First-principles data

crystal, symmetry, theory, result
LiZnAuBr₄, Pc, r2SCAN+rVV10, density 4.91 g/cm³; energy above competing phases 100 meV/atom; cohesive energy 2.73 eV/atom
InCoO3, Pm-3m, PBEsol, volume 10.1 Å³/atom